Ti₃PtAu₂ (P4/mmm, No. 123) by PBEsol => unit cell volume (6 atoms) 97.63 Å³
LaPt4Ag (F-43m) by PET-MAD-S 1.6 (machine-learned potential) => unit cell volume 448.2 Å³, number of atoms in the cell 24
SeO₃ (selenium trioxide) (R3̄c, No. 167) by PBEsol => unit cell volume (hexagonal axes, 24 atoms) 233.8 Å³
orthorhombic zinc germanium nitride by LDA => unit cell volume 176.2 Å³, number of atoms in the cell 16, volume per atom 11.01 Å³
Sr₃PbHf₄Ge₄O₂₀ (P1̄, No. 2) by r2SCAN => unit cell volume 898.6 Å³, number of formula units Z 2, volume per atom 14.04 Å³
MgCdHg₄S₆ (Cm, No. 8) by PET-OMat-S (machine-learned potential) => unit cell volume (Z = 2) 627.9 Å³, volume per atom 26.16 Å³
antiperovskite Fe₃PdN by r2SCAN => unit cell volume (5 atoms) 57.23 Å³, volume per atom 11.45 Å³
NbSn₃S₈ (P3̄m1, No. 164) by LDA => unit cell volume 254.3 Å³, number of atoms in the cell 12
PdSe₂ (palladium diselenide) (Pa3̄, No. 205) by PBEsol => unit cell volume 232.7 Å³, number of formula units Z 4
BeC2 (P42/mnm) by LDA => unit cell volume 54.00 Å³, number of atoms in the cell 6, volume per atom 8.999 Å³
K₂ReH₉ (potassium nonahydridorhenate(VII)) (P6̄2m, No. 189) by r2SCAN+D4 => unit cell volume (36 atoms) 423.4 Å³, volume per atom 11.76 Å³
Al₂PN (P4̄m2, No. 115) by PET-OMAD-S (machine-learned potential) => unit cell volume (4 atoms) 59.10 Å³